Compound & Space group & Method & Hole deformation potential Ξh [eV] \\
\hline
Cu1 Na1 O2 & C2/m & strained cells' levels (r2SCAN, without spin-orbit coupling) & 1.0 \\